crystal & symmetry & case & method & WF [eV] \\
\hline
CrCo₃ & - & (0001) slab, ~8 Å thick, outermost Co replaced by Ir & LDA & 5.68 \\
Ti₃Os₂Cd₂ & I4/mmm, #139 & (001) surface & r2SCAN & 3.54 \\
Sc₅Sb₄Te & I4/m, #87 & (110) surface, outermost layer half a layer of ScTe, subsurface ScSb & r²SCAN+rVV10 & 3.73 \\